Computed values

Compound	Space group	Theory	Result
PtNb7	#139	vdW-DF3-opt1	unit cell volume (Z = 2) 275.6 Å³; volume per atom 17.22 Å³
HfCa2Ba4O8	#139	r2SCAN	unit cell volume (30 atoms) 571.5 Å³
MgAgCsTe2	#119	PET-OMat-S+D3(BJ) (machine-learned potential)	unit cell volume (Z = 2) 323.2 Å³
B2 VRu	Pm-3m	LDA	unit cell volume (Z = 1) 25.62 Å³; volume per atom 12.81 Å³
HfAl2CaO6	#155	PBEsol	unit cell volume (hexagonal axes, Z = 3) 295.0 Å³
Al2NiIr2Ru3	#123	PBEsol	unit cell volume (Z = 1) 104.8 Å³
Cu2SnTe3	Imm2	PBEsol	unit cell volume 335.6 Å³; number of atoms in the cell 12
GeAs2S2Te2	#44	PET-OMat-S (machine-learned potential)	unit cell volume (Z = 2) 357.1 Å³
GaRhRuHf	#216	MS0	unit cell volume 238.7 Å³; number of atoms in the cell 16
In2GaAlN4	Pm	PBE	unit cell volume 107.5 Å³; number of atoms in the cell 8
dhcp Al	-	SCAN	unit cell volume 65.00 Å³; number of atoms in the cell 4
In2YRbCl6	#146	SevenNet-l3i5 (machine-learned potential)	unit cell volume (hexagonal axes) 1124 Å³; number of formula units Z 3